First-principles data

r²SCAN with HSE06's shift predicts that amorphous As20Sb22Se26S32 (remark: a learned potential made the glass) has a refractive index at 1550 nm of 2.939. r²SCAN with HSE06's shift predicts that amorphous As34Ge27S39 (remark: a learned potential made the glass) has a refractive index at 1550 nm of 2.951. r²SCAN with HSE06's shift predicts that amorphous Sb14In7Ge5Se74 (remark: a learned potential made the glass) has a refractive index at 1550 nm of 2.919. r²SCAN with HSE06's shift gives amorphous Ge14Sb52Te9S25 (remark: a learned potential made the glass) a refractive index at 1550 nm of 4.782. r²SCAN with HSE06's shift gives amorphous Si9Te18Se73 (remark: a learned potential made the glass) a refractive index at 1550 nm of 3.090. r²SCAN with HSE06's shift gives amorphous Ge24Te76 (remark: a learned potential made the glass) a refractive index at 1550 nm of 4.216. r²SCAN with HSE06's shift predicts that amorphous Ge32P12Te18S38 (remark: a learned potential made the glass) has a refractive index at 1550 nm of 2.996. r²SCAN with HSE06's shift predicts that amorphous In20Ge8Te72 (remark: a learned potential made the glass) has a refractive index at 1550 nm of 4.004.